| compound | space group | case | functional | remark | result |
|---|---|---|---|---|---|
| CuAu-ordered CuInS<sub>2</sub> | - | ε<sub>biax</sub> = +1.6% in the (001) plane, all other strains zero | rMS-RPBEl | - | E<sub>strain</sub> 3.609 meV atom⁻¹; average in-plane stress (tensile positive) 2.258 GPa |
| SrGe<sub>2</sub>Te<sub>3</sub> | P-3m1 | - | rVV10+SOC | - | formation energy from the elements -0.59 eV/atom |
| Cr<sub>3</sub>Rh | Pm-3m | - | r²SCAN | without LO-TO splitting | top zone-centre optical mode 314 cm⁻¹ |
| SrCuH<sub>2</sub>F<sub>8</sub> | P-1 | - | r²SCAN | - | energy above the convex hull 26 meV atom⁻¹; energy of cohesion 3.62 eV/atom; theoretical density 3.66 g/cm^3 |
| Ag<sub>2</sub>In | C2/c | - | r²SCAN | - | ε″ (interband, 0.5 eV) 67; ε″ (interband, 0.75 eV) 39; ε″ (interband, 1 eV) 26; ε″ (interband, 1.25 eV) 21; ε″ (interband, 1.5 eV) 18; ε″ (interband, 2 eV) 14 |
| Ba<sub>2</sub>TaS<sub>4</sub> | I4/mmm | - | r2SCAN+rVV10 | - | Ta–S nearest-neighbor distance 2.39 angstrom; Ba–S nearest-neighbor distance 3.08 angstrom |
| CdZnSi<sub>2</sub>As<sub>4</sub> | I-4 | electron transport | r2SCAN + SOC | - | S (600 K, doping 1e+18 cm⁻³) -410 μV/K; S (600 K, doping 1e+19 cm⁻³) -252 μV/K; S (600 K, doping 1e+20 cm⁻³) -160 μV/K; S (600 K, doping 1e+21 cm⁻³) -87 μV/K |
| P6<sub>3</sub>/mmc Ti<sub>2</sub>AlN(0001)/R-3m barium orthovanadate (0001) interface | - | - | r2SCAN+rVV10 | this method failed a lab check: work of separation | work of interfacial separation 1.30 J/m^2 |
| CsAlVF<sub>6</sub> | Imma | - | r2SCAN+U shifted to the HSE06 gap | - | long-wavelength refractive index 1.48; high-frequency relative permittivity 2.18; refractive index at 589 nm 1.48; long-wavelength refractive-index anisotropy 0.010; birefringence (λ = 589 nm) 0.011; Abbe number 83 |
| BaDyFe<sub>4</sub>O<sub>7</sub> | P1 | - | r2SCAN+U | - | M<sub>tot</sub> (excl. 4f) 1 μB per formula unit; magnetization excluding 4f moments 0.065 T |
| Sc<sub>2</sub>VGaN | P4/mmm | - | r²SCAN | - | mean imaginary part of the interband dielectric function from 800 to 2500 nm 20 |
| ZrCuSiAs-type LaZnAsO | - | As-on-O antisite defect (AsO) | HSE | - | trap level E<sub>t</sub> − E<sub>v</sub> (1+/1-) 0.62 eV; trap depth E<sub>c</sub> − E<sub>t</sub> (1+/1-) 0.69 eV |